According to r2SCAN+rVV10, amorphous Hf0.6Y0.3Al0.1O0.72N0.72 (remark: a learned potential made the glass) has a vibrational entropy at 300 K of 2.48 k_B per atom and a phonon zero-point energy of 67.2 meV per atom.
According to r2SCAN+rVV10, amorphous Al55B45 oxide (remark: a learned potential made the glass) has a vibrational entropy at 300 K of 1.50 k_B per atom and a phonon zero-point energy of 109 meV per atom.
At the r2SCAN+rVV10 level, amorphous Al0.56Si0.44O0.688N0.688 (remark: a learned potential made the glass) shows a vibrational entropy at 300 K of 1.43 k_B per atom and a phonon zero-point energy of 100 meV per atom.
At the r2SCAN level, amorphous Co44Fe38Ta11Zr7 (remark: a learned potential made the glass; some cells are partly ordered) shows a vibrational entropy at 300 K of 3.82 k_B per atom and a phonon zero-point energy of 33.8 meV per atom.
According to r2SCAN+rVV10, amorphous Hf0.8Zr0.2O0.8N0.8 (remark: a learned potential made the glass) has a vibrational entropy at 300 K of 2.49 k_B per atom and a phonon zero-point energy of 67.5 meV per atom.
According to r2SCAN+rVV10, amorphous 74ZnO–15MgO–11ZrO2 (mol%) (remark: a learned potential made the glass) has a vibrational entropy at 300 K of 2.67 k_B per atom and a phonon zero-point energy of 60.4 meV per atom.
According to r2SCAN+rVV10, amorphous Ge15Se50Te35 (remark: a learned potential made the glass) has a vibrational entropy at 300 K of 5.42 k_B per atom and a phonon zero-point energy of 23.4 meV per atom.
At the r2SCAN+rVV10 level, amorphous Hf0.46Al0.26La0.15Zr0.13O1.013N0.522 (remark: a learned potential made the glass) shows a vibrational entropy at 300 K of 2.37 k_B per atom and a phonon zero-point energy of 70.7 meV per atom.
At the r2SCAN+rVV10 level, amorphous Sb11Te50Se39 (remark: a learned potential made the glass) shows a vibrational entropy at 300 K of 5.85 k_B per atom and a phonon zero-point energy of 18.9 meV per atom.
According to r2SCAN+rVV10, amorphous C73H27 (density 2.692 g/cm³) (remark: a learned potential made the glass; the glass is under strong stress) has a vibrational entropy at 300 K of 0.398 k_B per atom and a phonon zero-point energy of 218 meV per atom.
According to r2SCAN+rVV10, amorphous Ge27Te73 (remark: a learned potential made the glass) has a vibrational entropy at 300 K of 5.77 k_B per atom and a phonon zero-point energy of 19.6 meV per atom.
At the r2SCAN+rVV10 level, amorphous Si0.8B0.2O0.271N1.086 (remark: a learned potential made the glass) shows a vibrational entropy at 300 K of 1.175 k_B per atom and a phonon zero-point energy of 117 meV per atom.